First-principles data

C<sub>3</sub>H<sub>5</sub>F<sub>5</sub>N<sub>2</sub>O<sub>2</sub>V<sub>2</sub> (P2<sub>1</sub>)
functional: r2SCAN+rVV10
effective DOS N<sub>v</sub> (T = 300 K): 2.2e+21 per cm³
energy separation to the next valence band of the same spin: 0.00 eV
absolute VBM↑–VBM↓ separation: 0.06 eV